Calculated properties

orthorhombic Si₂CN₄ (100)/cubic Cu (110) by r2SCAN+rVV10 (remark: this method missed its lab check) → out-of-plane static dielectric constant of the film 5.12